| crystal | symmetry | theory | result |
|---|---|---|---|
| cubic SnAuNi | F-43m | DFT (r2SCAN) | volume of the conventional unit cell 216.7 Å³; number of atoms in the cell 12 |
| tetragonal LaCa4Sr8Ba4AsS16 | I4/m | r2SCAN+rVV10 | unit cell volume (68 atoms) 1884 Å³ |
| tetragonal PtTa2 | P4/nmm | DFT (PBEsol) | unit-cell volume 101.0 Å³; number of formula units Z 2; volume per atom 16.83 Å³ |
| cubic NaOH | P2_13 | r2SCAN+rVV10 | unit-cell volume 118.1 Å³; number of atoms in the cell 12; volume per atom 9.840 Å³ |
| ZrS | P4/nmm | rev-vdW-DF2 | conventional cell volume (Z = 2) 71.48 Å³ |
| trigonal Hg2Cd2SSe3 | P3m1 | HISS+SOC | unit cell volume 221.1 Å³; number of formula units Z 1; volume per atom 27.64 Å³ |
| hexagonal Ni3P | P6_322 | vdW-DF3-opt2 | unit cell volume (8 atoms) 96.93 Å³ |
| stannite SnCdCu2S4 | I-42m | r2SCAN+rVV10 | volume of the unit cell (16 atoms) 334.6 Å³ |
| BaHf(BO3)2 | R-3 | DFT (r2SCAN) | unit cell volume (hexagonal axes, 30 atoms) 390.6 Å³; volume per atom 13.02 Å³ |
| BaAu2ZnGa | I-4m2 | optB86b-vdW | unit cell volume 228.9 Å³; number of formula units Z 2; volume per atom 22.89 Å³ |
| tetragonal PdIr4Nb5 | P4/mmm | optPBE-vdW | unit cell volume 162.8 Å³; number of atoms in the cell 10; volume per atom 16.28 Å³ |
| orthorhombic HgCa2As2 | Cmc2_1 | hybrid DFT (HSE06) | cell volume V 510.2 Å³; number of atoms in the cell 20; volume per atom 25.51 Å³ |